Calculated properties

* Ga₄O₅ (Cm): r2SCAN unit-cell volume 1637 Å³, number of formula units Z 16, volume per atom 11.37 Å³
* In2PSb (P3m1): PBE conventional cell volume 125.2 Å³, number of formula units Z 1